Simulation summary

a-(SiO2)0.773(Al2O3)0.166(B2O3)0.061 by r²SCAN+rVV10 (remark: a learned potential made the glass; this method failed its lab check; its conductivities tend to be low) → Allen-Feldman thermal conductivity at 300 K 0.901 W/m-K, thermal diffusivity coefficient at 300 K 0.506 mm²/s
a-H40N10Si50 (mass density 1.798 g cm⁻³) by r²SCAN+rVV10 (remark: a learned potential made the glass; the alloy has partly unmixed; this method failed its lab check; its conductivities tend to be low) → Allen-Feldman thermal conductivity at 300 K 0.414 W/m-K, thermal diffusivity coefficient at 300 K 0.252 mm²/s
a-(HfO2)0.414(La2O3)0.149(SiO2)0.299(TiO2)0.138 by r²SCAN+rVV10 (remark: a learned potential made the glass; this method failed its lab check; its conductivities tend to be low) → Allen-Feldman thermal conductivity at 300 K 0.675 W/m-K, thermal diffusivity coefficient at 300 K 0.301 mm²/s
amorphous Si77P23 oxide by r²SCAN+rVV10 (remark: a learned potential made the glass; this method failed its lab check; its conductivities tend to be low) → Allen-Feldman thermal conductivity at 300 K 0.873 W/m-K, thermal diffusivity coefficient at 300 K 0.506 mm²/s
a-Ge32Sb27Se41 (at.%) by r²SCAN+rVV10 (remark: a learned potential made the glass; this method failed its lab check; its conductivities tend to be low) → Allen-Feldman thermal conductivity at 300 K 0.170 W/m-K, thermal diffusivity coefficient at 300 K 0.121 mm²/s
a-(GeO2)0.883(Bi2O3)0.117 by r²SCAN+rVV10 (remark: a learned potential made the glass; this method failed its lab check; its conductivities tend to be low) → Allen-Feldman thermal conductivity at 300 K 0.493 W/m-K, thermal diffusivity coefficient at 300 K 0.253 mm²/s
amorphous Si59Sr33Ca8 oxynitride with 49% N by r²SCAN+rVV10 (remark: a learned potential made the glass; this method failed its lab check; its conductivities tend to be low) → Allen-Feldman thermal conductivity at 300 K 0.673 W/m-K, thermal diffusivity coefficient at 300 K 0.349 mm²/s
a-(In2O3)0.575(SiO2)0.425 by r²SCAN+rVV10 (remark: a learned potential made the glass; this method failed its lab check; its conductivities tend to be low) → Allen-Feldman thermal conductivity at 300 K 0.670 W/m-K, thermal diffusivity coefficient at 300 K 0.285 mm²/s
a-Al0.8Ca0.2O0.685N0.476 by r²SCAN+rVV10 (remark: a learned potential made the glass; this method failed its lab check; its conductivities tend to be low) → Allen-Feldman thermal conductivity at 300 K 1.28 W/m-K, thermal diffusivity coefficient at 300 K 0.557 mm²/s
a-(HfO2)0.93(Ta2O5)0.07 by r²SCAN+rVV10 (remark: a learned potential made the glass; this method failed its lab check; its conductivities tend to be low) → Allen-Feldman thermal conductivity at 300 K 0.826 W/m-K, thermal diffusivity coefficient at 300 K 0.328 mm²/s